Computed values

Compound; Symmetry; Functional; Remark; Result
AlGaMgTe4; I-4; r2SCAN + spin-orbit coupling; -; undoped Seebeck coefficient (900 K) -300 μV/K
BaLa2S5Zn; I4/mcm; r2SCAN + spin-orbit coupling; -; undoped Seebeck coefficient (900 K) -259 μV/K
BiMgO3; Pnma; r2SCAN + spin-orbit coupling; The undoped crystal's own electrons and holes change the coefficient by 10 μV/K or more up to 10²¹ per cm³ at 300 K, up to 10²¹ at 600 K and up to 10²¹ at 900 K, and the second set's often at heavier doping and lower temperature too. Those values hang on the overlap, and on giving electrons and holes the same relaxation time. r2SCAN can close a real gap. HSE06 gives these bands no gap; "undoped Seebeck coefficient (300 K) 1 μV/K; undoped Seebeck coefficient (600 K) 0 μV/K; undoped Seebeck coefficient (900 K) 1 μV/K"
CdPSbSn; Cc; r2SCAN + spin-orbit coupling; The undoped crystal's own electrons and holes change the coefficient by 10 μV/K or more up to 10¹⁸ per cm³ at 600 K and up to 10¹⁹ at 900 K, and the second set's often at heavier doping and lower temperature too. Those values, of which some even have their sign reversed, hang on the gap, and on giving electrons and holes the same relaxation time. r2SCAN usually makes a gap too narrow. HSE06 gives these bands a gap of 0.56 eV; "undoped Seebeck coefficient (best conducting, 300 K) -218 μV/K; undoped Seebeck coefficient (best conducting, 600 K) -139 μV/K; undoped Seebeck coefficient (best conducting, 900 K) -99 μV/K; undoped Seebeck coefficient (second, 300 K) -349 μV/K; undoped Seebeck coefficient (second, 600 K) -179 μV/K; undoped Seebeck coefficient (second, 900 K) -132 μV/K"
NPSr2Zn; P2_1/m; HSE06 + spin-orbit coupling; -; "undoped Seebeck coefficient (best conducting, 900 K) 688 μV/K; undoped Seebeck coefficient (second, 900 K) -413 μV/K; undoped Seebeck coefficient (third, 900 K) -338 μV/K"
wurtzite AlSb; P63mc; HSE06 + spin-orbit coupling; -; undoped Seebeck coefficient (900 K) -310 μV/K